Simulation summary

- wurtzite gallium nitride, substitutional Mn on the Ga site neighboring substitutional S on the N site: HSE06 hybrid DFT binding energy (positive if they attract) (Fermi level at the valence band's top) -0.69 eV, binding energy (positive if they attract) (Fermi level at mid-gap) 0.71 eV, binding energy (positive if they attract) (Fermi level at the conduction band's bottom) 0.71 eV, binding energy (positive if they attract) (between neutral defects) 2.31 eV